Simulation summary

[r2SCAN] Ba₂ZrTiO₆ (Fm3̄m): specific heat at 300 K = 0.415 J/(g K)
[r2SCAN] GaAlO₃ (R32): specific heat at 300 K = 0.603 J/(g K)